DFT-LDA gives MoCu<sub>3</sub>Co<sub>2</sub> (space group P-6m2, No. 187) a density of states within about 0.2 eV of the Fermi level of 1.061 states/eV per atom, a spin polarisation near the Fermi level of -49.68 % and a largest spin moment on one atom of 1.590 μB.
HSE06 hybrid DFT gives Fe2PdAl2B2 (space group Cmmm) (-2.4% biaxial strain in the (001) plane, other dimensions held) a density of states within about 0.2 eV of the Fermi level of 0.211 states/eV per atom, a spin polarisation near the Fermi level of -7.41 % and a largest spin moment on one atom of 1.937 μB.
r2SCAN meta-GGA gives the (110) surface of Mg4RhNi (space group P4/mmm) (8.8 Å film) (remark: doubtful) a density of states within about 0.2 eV of the Fermi level of 0.460 states/eV per atom.
LDA (VWN) gives Sc2CH2 (space group P-3m1) (+1% biaxial strain in the (0001) plane, other dimensions held) a density of states within about 0.2 eV of the Fermi level of 0.154 states/eV per atom.
HSE06 hybrid DFT predicts that V2O (space group P-3m1) (on the lattice of Ti2O) has a density of states within about 0.2 eV of the Fermi level of 0.670 states/eV per atom and a mean Fermi velocity of 3.028 10⁵ m/s.
revTPSS gives HfTiB<sub>4</sub> (space group P6/mmm, No. 191) a density of states within about 0.2 eV of the Fermi level of 0.133 states/eV per atom.
r2SCAN+SOC predicts that the (001) surface plane of La<sub>3</sub>Zn<sub>2</sub> (space group I4/mmm, No. 139) (9.5 Å film) has a density of states within about 0.2 eV of the Fermi level of 0.936 states/eV per atom.
HSEsol gives Nb<sub>2</sub>ZrTiN<sub>4</sub> (space group P3m1, No. 156) (on the lattice of Hf2ZrTiN4) a density of states within about 0.2 eV of the Fermi level of 0.154 states/eV per atom.
GGA-PBEsol gives WPt<sub>7</sub> (space group Fm-3m, No. 225) (remark: doubtful) a density of states within about 0.2 eV of the Fermi level of 1.333 states/eV per atom.
WC predicts that CaRhP (space group P63/mmc) has a density of states within about 0.2 eV of the Fermi level of 0.655 states/eV per atom.
v2-sregTM gives gallium selenide (GaSe) (space group P6<sub>3</sub>/mmc, No. 194) a density of states within about 0.2 eV of the Fermi level of 0.382 states/eV per atom and a mean Fermi velocity of 6.762 10⁵ m/s.
r2SCAN meta-GGA gives MgNiP (space group P-6m2) a density of states within about 0.2 eV of the Fermi level of 0.384 states/eV per atom, a mean Fermi velocity of 7.216 10⁵ m/s, a Drude plasma energy (mean over directions) of 6.205 eV, a Drude plasma energy (in the basal plane) of 6.851 eV, a Drude plasma energy (along c) of 4.649 eV and a resistivity times mean free path, ρλ (mean over directions) of 9.911 10⁻¹⁶ Ω m².
HSE06 hybrid DFT gives Sc<sub>4</sub>PAsBi<sub>2</sub> (space group P2/m, No. 10) (+5.4% shear strain between [010] and [001]) a density of states within about 0.2 eV of the Fermi level of 0.158 states/eV per atom, an energy relative to the unstrained cell of 10.14 meV/atom and a shear stress of 2.625 GPa.
DFT-LDA predicts that AgSeF6 (space group Fm-3m) (on the lattice of AgTeF6) has a density of states within about 0.2 eV of the Fermi level of 0.164 states/eV per atom.